{"formula": "Tb₂Ni₃Be₃", "sg": "Amm2, no. 38", "xc": "a learned potential", "ΔE from this crystal to the lowest-energy alternative found by structure search (both optimized with a machine-learned interatomic potential) [meV per atom]": -9}
{"formula": "LiMgCd", "sg": "I4mm", "xc": "a learned potential", "ΔE from this crystal to the lowest-energy alternative found by structure search (both optimized with a machine-learned interatomic potential) [meV per atom]": -20}